DFT results

According to r²SCAN, Li3Ce2USe6 (space group C2/m) has a unit-cell volume (24 atoms) of 605.3 Å³.
According to MACE-MPA-0 (machine-learned potential), CeZnSbO (space group P4/nmm) has a volume of the unit cell (Z = 2) of 166.3 Å³ and a volume per atom of 20.79 Å³.
According to HSE06, Ta5Pd2 (space group I4/mmm) has a unit cell volume of 239.3 Å³ and a number of formula units Z of 2.
According to r²SCAN, orthorhombic MgBeF4 (space group Cmcm, orthorhombic) has a volume of the unit cell of 252.7 Å³ and a number of atoms in the cell of 24.
According to PBEsol, tetragonal PbLuMn2Te8 (space group P4mm, tetragonal) has a unit-cell volume (Z = 1) of 358.2 Å³.
According to MACE-MPA-0 (machine-learned potential), SrSnTeO6 (space group P312) has a cell volume V (Z = 1) of 137.5 Å³ and a volume per atom of 15.28 Å³.
At the r²SCAN+rVV10 level, monoclinic Rb2Mn2C12O12·2H2O (space group P2_1/c, monoclinic) shows a unit cell volume (68 atoms) of 753.4 Å³.
According to HSE06, orthorhombic BaIn2Sb4 (space group Pnma, orthorhombic) has a cell volume V of 924.3 Å³ and a number of formula units Z of 4.
According to r²SCAN, monoclinic Ba6O5F (space group C2/m, monoclinic) has a unit-cell volume of 509.1 Å³ and a number of formula units Z of 2.
At the LDA level, rhombohedral BaNiCl6 (space group R-3m, rhombohedral) shows a volume of the unit cell (hexagonal axes) of 522.7 Å³ and a number of atoms in the cell of 24.
According to r²SCAN+D4, monoclinic Lu2SbS3I3 (space group P2_1/m, monoclinic) has a volume of the conventional unit cell of 605.0 Å³, a number of formula units Z of 2 and a volume per atom of 33.61 Å³.
According to r²SCAN+rVV10, triclinic C7H7NO3S (space group P-1, triclinic) has a unit-cell volume of 365.2 Å³, a number of formula units Z of 2 and a volume per atom of 9.610 Å³.